Simulation summary

* Cu₂CdGeTe₂Se₂ [Fmm2, no. 42]: HSE06 volume of the unit cell 834.6 Å³, number of atoms in the cell 32
* Hg₃NCl₃ [Pm, no. 6]: HSE06 cell volume (Z = 1) 178.9 Å³
* Lu₂Pd₂Si [Immm, no. 71]: PET-OMAD-S (machine-learned potential) conventional cell volume (Z = 2) 188.0 Å³
* Mg3Sc3Au2 [P-62m]: PET-OMat-S (machine-learned potential) unit cell volume (8 atoms) 173.8 Å³, volume per atom 21.72 Å³
* W5MoN6 [P3m1]: rMS-RPBEl volume of the unit cell (Z = 1) 140.8 Å³
* elpasolite Rb₂NaYF₆ [Fm-3m, no. 225]: r2SCAN+rVV10 cell volume V (40 atoms) 673.2 Å³, volume per atom 16.83 Å³
* awaruite (FeNi₃): PBEsol unit cell volume 42.41 Å³, number of formula units Z 1
* Na2ZrSn2O7 [P-1]: r2SCAN+rVV10 unit cell volume (24 atoms) 335.3 Å³
* SrZnOTe [R3m, no. 160]: LDA volume of the conventional unit cell (hexagonal axes, Z = 3) 262.8 Å³
* LiBr·H₂O [Cmcm, no. 63]: r2SCAN volume of the unit cell (Z = 8) 507.2 Å³
* ζ-Ta₄C₃ [R-3m, no. 166]: r2SCAN unit cell volume (hexagonal axes, 21 atoms) 257.9 Å³
* RbAuS [Cmcm, no. 63]: r2SCAN volume of the unit cell (Z = 4) 363.8 Å³
* Ga3PSb2 [I-4m2]: rMS-RPBEl conventional cell volume (12 atoms) 314.6 Å³, volume per atom 26.22 Å³
* PtSi2 [Fm-3m]: r2SCAN conventional cell volume 191.5 Å³, number of atoms in the cell 12
* Rb₂AuBr [Cmcm, no. 63]: PET-MAD-S 1.6 (machine-learned potential) unit-cell volume (Z = 4) 628.2 Å³
* V₉Ti₂Re [Cmmm, no. 65]: PET-OMat-S (machine-learned potential) cell volume (24 atoms) 338.0 Å³